Calculated properties

Q: What does r²SCAN+rVV10 give for KLi<sub>2</sub>PaBr<sub>8</sub> (C2/m, no. 12)?
A: The electron density-of-states effective mass is 28 mₑ, the CB effective density of states at 300 K is 3.8e+21 cm⁻³, the energy difference between the first and second conduction bands is 0.17 eV, the m<sub>h</sub>* is 3.6 mₑ, the m<sub>dh</sub>* is 5.0 mₑ and the effective density of states for holes at T = 300 K is 2.8e+20 cm⁻³.

Q: What does r²SCAN give for a self-trapped hole in marcasite-type ruthenium diphosphide (remark: no self-trapped carrier was found)?
A: The polaron self-trapping energy is 0.00 eV.

Q: What does r²SCAN+rVV10 and r²SCAN give for TlGeI<sub>3</sub> (Pnma, no. 62)?
A: The ν of the strongest IR band is 44 cm^-1, the maximum IR mode intensity is 445 km/mol, the IR intensity summed over all modes is 1049 km/mol and the highest LO frequency of the IR-active modes is 171 cm^-1.

Task: estimate the r²SCAN+rVV10 result for SrY2Se3 (P-3m1).
Answer: bulk modulus 70 GPa

Q: What does r²SCAN+rVV10 give for amorphous In13Se87 (remark: a learned potential made the glass; this method failed its lab check; its conductivities tend to be low)?
A: The κ<sub>AF</sub>(600 K) is 0.143 W m-1 K-1.

Q: What does r²SCAN+rVV10 give for Cs3Te22 (I4/m)?
A: The ΔE<sub>f</sub> is -0.28 eV per atom.

Q: What does r²SCAN give for YHf<sub>4</sub>Zn<sub>5</sub> (P4/mmm, no. 123)?
A: The first-neighbor distance r(Hf–Zn) is 2.82 angstrom and the first-neighbor distance r(Y–Zn) is 3.06 angstrom.

Experimentally, Sr(HF2)F (phase not stated) has a refractive index of 1.418 (at 589 nm, least principal value).
Q: What does r²SCAN shifted to the HSE06 gap give for Sr(HF<sub>2</sub>)F (P2<sub>1</sub>/c, no. 14)?
A: The long-wavelength limit of the optical refractive index n<sub>∞</sub> is 1.41, the high-frequency dielectric constant is 2.00, the real part of the complex refractive index at 589 nm is 1.42, the birefringence in the long-wavelength limit is 0.063, the double refraction for 589 nm light is 0.064 and the Abbe number V<sub>d</sub> is 110.

Task: estimate the GGA-PBEsol result for LiCa<sub>2</sub>PSe (P4/mmm, no. 123) (-1.5% biaxial strain parallel to (001)).
Answer: lowest zone-center optical phonon frequency (negative if imaginary) -79.60 cm^-1

Q: What does r²SCAN give for Li5Ca9(BO3)7F2 (P1)?
A: The hydrostatic pressure coefficient of the energy gap is 61.1 meV/GPa, the calculated band-gap deformation potential dE_g/d ln V is -5.36 eV, the calculated rate of change of the minimum vertical gap with the natural logarithm of volume is -5.36 eV and the B is 87.7 GPa.

Q: What does HSE give for CdZn<sub>3</sub>S<sub>2</sub>Se<sub>2</sub> (Amm2, no. 38)?
A: The calculated minimum direct band gap is 2.229 eV.

Task: estimate the PBEsol+DMFT result for Ta4VW5 (P4/mmm).
Answer: max. long-lived d moment (PM state) 0.138 μB, largest equal-time local magnetic moment of any d shell 1.787 μB and quasiparticle mass enhancement 1.033

Task: estimate the r²SCAN+rVV10 result for Na<sub>3</sub>AlTe<sub>3</sub> (P2<sub>1</sub>/c, no. 14).
Answer: principal component of the electric field gradient at the aluminum site 1.26 ×10²¹ V/m², quadrupole asymmetry parameter for aluminum 0.83, magnitude of the Al quadrupole coupling constant 4.48 MHz and highest ν<sub>NQR</sub>(Al) 1.22 MHz

Task: estimate the HSE12 result for VWIrAu (Pmmm) (remark: without LO-TO splitting).
Answer: top zone-centre optical mode 242 cm^-1

Task: estimate the r²SCAN+U result for FeScIrO6 (P-31c) (at 300 K).
Answer: third-order anharmonic force in classically sampled thermal configurations as a percent of the harmonic force 15, 4ph percentage of the scattering rate of heat-carrying modes 4 and tunnelling contribution as a percentage of thermal conductivity 7

Q: What does r²SCAN give for NiCu<sub>5</sub>Au<sub>6</sub> (Immm, no. 71)?
A: The principal component of the electric field gradient at the nickel site is -0.95 ×10²¹ V/m², the quadrupole asymmetry parameter for nickel is 0.54, the magnitude of the Ni quadrupole coupling constant is 3.72 MHz and the highest ν<sub>NQR</sub>(Ni) is 1.95 MHz.

Task: estimate the r²SCAN+rVV10 with HSE06 band edges result for F<sub>Se</sub> in CsCdAsSe<sub>3</sub> (P2<sub>1</sub>/c, no. 14) (site multiplicity 4, Wyckoff letter e, coordinates 0.21 0.11 0.47) (remark: further charges may be stable).
Answer: E(1+/1-) - E<sub>VBM</sub> 1.53 eV and E<sub>CBM</sub> - E(1+/1-) 1.30 eV

Task: estimate the r²SCAN result for CdHg3PbSe5 (Imm2).
Answer: cell volume per atom 31.4 A^3/atom

Task: estimate the r²SCAN result for BaSrGeO<sub>4</sub> (P2<sub>1</sub>2<sub>1</sub>2<sub>1</sub>, no. 19).
Answer: calculated E<sub>g</sub> (direct) 4.85 eV

Task: estimate the r²SCAN result for Mg<sub>2</sub>PtGa<sub>8</sub> (P4/mmm, no. 123).
Answer: shear modulus of elasticity 12.3 GPa, Young's modulus (Y) 34.9 GPa, ν 0.42, ρ 6.84 g cm⁻³, B 69.3 GPa and universal anisotropy index (5G_V/G<sub>R</sub> + K<sub>V</sub>/K<sub>R</sub> − 6) 2.9

Task: estimate the r²SCAN result for SrBiF<sub>7</sub> (P2<sub>1</sub>/m, no. 11).
Answer: principal component of the electric field gradient at the strontium site -2.07 ×10²¹ V/m², quadrupole asymmetry parameter for strontium 0.61, magnitude of the Sr quadrupole coupling constant 15.3 MHz, highest ν<sub>NQR</sub>(Sr) 2.47 MHz, principal component of the electric field gradient at the bismuth site -3.59 ×10²¹ V/m² and quadrupole asymmetry parameter for bismuth 0.45

Q: What does MACE-MPA-0 (machine-learned potential) give for Ir<sub>3</sub>Si (P4/mmm, no. 123) (remark: without LO-TO splitting)?
A: The top zone-centre optical mode is 336 cm^-1.

Q: What does r²SCAN+rVV10 give for InSn3Te4 (P4/mmm)?
A: The bulk modulus is 46 GPa.

Task: estimate the r²SCAN result for CaAl<sub>2</sub>Se<sub>2</sub>S<sub>2</sub> (Cccm, no. 66) (for T = 600 K).
Answer: phonon thermal conductivity in the a direction inside one 100 nm grain 1.5 W m-1 K-1, grain-interior phonon thermal conductivity parallel to b at 100 nm grain size 0.68 W m-1 K-1 and grain-interior phonon thermal conductivity parallel to c at 100 nm grain size 0.56 W m-1 K-1